Calculated properties

[r2SCAN meta-GGA] ZnHfTiO5 (Pmma, no. 51): conventional cell volume = 396.8 Å³, number of formula units Z = 4
[r2SCAN+rVV10] TiP3N6 (Pnnm, no. 58): unit cell volume (40 atoms) = 434.4 Å³